r²SCAN+rVV10 gives AgSn4Se5 [I4/m] an Ag 4d partial density of states at the Fermi level per eV per Ag atom of 0.092, a Sn 5s partial density of states at the Fermi level per eV per Sn atom of 0.18, a Sn 5p partial density of states at the Fermi level per eV per Sn atom of 0.12 and a Se 4p partial density of states at the Fermi level per eV per Se atom of 0.29.